Simulation summary

Within r²SCAN+rVV10, CsGeF₃ [No. 160] is found to have a calculated electronic band gap of 4.16 eV.

LaAuSn [P63mc] was studied in DFT (r2SCAN), where its K_0 equals 73 GPa.